Simulation summary

| Compound | Space group | Theory | Result |
|---|---|---|---|
| Cl₆ITl | R-3m | r2SCAN meta-GGA | volume of the conventional unit cell (hexagonal axes) 791.7 Å³; number of formula units Z 3 |
| La₄O₄Pb₃Sn | I4mm | GAM | conventional cell volume 612.1 Å³; number of formula units Z 2 |
| Te2SO7 | Pmn21 | r2SCAN+rVV10 | unit cell volume (Z = 2) 285.0 Å³ |
| Ba₂Ga₇Sn | P-4m2 | PET-OMat-S (machine-learned potential) | conventional cell volume (Z = 1) 245.1 Å³; volume per atom 24.51 Å³ |
| Al₃As₂P | Pmm2 | N12 | cell volume (12 atoms) 256.5 Å³; volume per atom 21.38 Å³ |
| ZnGeN₂ (zinc germanium dinitride) | P3m1 | PBE+D3(BJ) | volume of the conventional unit cell (4 atoms) 46.80 Å³; volume per atom 11.70 Å³ |
| Hf4ZrN5 | R-3m | AM05 | volume of the conventional unit cell (hexagonal axes) 344.9 Å³; number of atoms in the cell 30 |
| I₆LiTl₂Y | Fm-3m | SevenNet-0 (machine-learned potential) | cell volume 1652 Å³; number of formula units Z 4 |
| C₁₄Rb₂Te₃ | P1 | r2SCAN+rVV10 | cell volume 380.9 Å³; number of atoms in the cell 19 |
| Mo4Se3S5 | Cm | PET-OMat-S+D3(BJ) (machine-learned potential) | volume of the conventional unit cell 439.1 Å³; number of formula units Z 2 |
| C₃In₂N₆ | R-3c | r2SCAN meta-GGA | unit cell volume (hexagonal axes) 930.6 Å³; number of atoms in the cell 66; volume per atom 14.10 Å³ |
| Mg₂Na₂PSb | P4mm | PET-OMat-S (machine-learned potential) | cell volume 148.0 Å³; number of formula units Z 1 |